Calculated properties

* orthorhombic Ge₂V (Fddd): PBEsol density of states within about 0.4 eV of the Fermi level 0.535 states/eV per atom